Calculated properties

Compound	Space group	Case	Method	Remark	Result
RhV2Ti2	I4/mmm, tetragonal	-	DFT (r2SCAN)	-	density of states at the Fermi energy 0.84 per eV per atom
Mg3LaAs3	P63/mmc, hexagonal	-	r2SCAN+rVV10	-	hull distance 19 meV atom⁻¹; atomisation energy per atom 3.76 eV/atom; mass density 4.10 g cm⁻³
Sc5C3N	P63mc, hexagonal	-	DFT (r2SCAN)	doubtful: the result may have an error that comes from the set-up or the analysis	d_avg (Sc site to first-shell neighbours) 2.177 Å
SnGa6Ag	P-1, triclinic	-	DFT (r2SCAN)	-	position of the reflectivity dip 650 nm; R at the reflectance dip 79 %
BeHg4S5	I-4, tetragonal	-	r2SCAN+rVV10	-	mass density 7.11 g cm⁻³; formation energy ΔEcp relative to the most competing phases 50 meV atom⁻¹; atomisation energy per atom 2.61 eV/atom
SrMg3Si4O12	C2	-	DFT (r2SCAN)	-	ΔHf -3.09 eV/atom
HgNdCsSe3	Cmcm, orthorhombic	-	r2SCAN+rVV10	-	vibrational free energy F_vib at T = 50 K 17 meV atom⁻¹; vibrational free energy F_vib at T = 100 K 9 meV atom⁻¹; vibrational free energy F_vib at T = 200 K -23 meV atom⁻¹; vibrational free energy F_vib at T = 298 K -66 meV atom⁻¹; vibrational free energy F_vib at T = 600 K -243 meV atom⁻¹; vibrational free energy F_vib at T = 1000 K -537 meV atom⁻¹
(110)-oriented AuNi4Tb surface	F-43m, cubic	top layer half a layer of Ni, then TbNi2Au	DFT (r2SCAN)	-	specific surface energy 1.89 J m⁻²
ReO3–Si(110) interface	-	-	r2SCAN with HSE06 band edges	this method failed its lab check	electron barrier height 0.53 eV; hole barrier height 0.59 eV
tetragonal In(101)/trigonal Sc2C(0001) stack	-	-	r2SCAN+rVV10	-	work of separation 2.32 J m⁻²; minimum distance across the interface d_min 3.15 Å; ΔΦ (In relative to Sc2C) -0.259 eV
rhombohedral Sr3P2O8(0001)/rhombohedral TlBiTe2(0001) stack	-	-	r2SCAN+rVV10	-	work of separation 0.34 J m⁻²; minimum distance across the interface d_min 2.67 Å; interface dipole barrier -1.39 eV
Ir4Rh3Co	C2/m, monoclinic	-	DFT (r2SCAN)	-	cell volume per atom 13.7 Å3/atom
V2Ba3S8	R-3m, rhombohedral	-	r2SCAN+SOC	-	Seebeck tensor component Saa at 900 K without doping 634 uV/K; Seebeck coefficient along c at zero doping and T = 900 K 291 uV/K
PdRb2SeS	C2/m, monoclinic	-	hybrid DFT (HSE06)	-	compression modulus 31 GPa
PtMgCa2Ba	P4/mmm, tetragonal	-	DFT (r2SCAN)	-	magnitude of the spin contribution to the barium magnetic moment in the presence of SOC 0.21 μ_B; net spin moment with SOC 0.81 μB per formula unit
chalcopyrite beryllium silicon nitride	-	N vacancy (V_N)	r2SCAN with HSE06 band edges	-	free-to-bound emission linewidth at 300 K (electron capture in charge state +2) 0.75 eV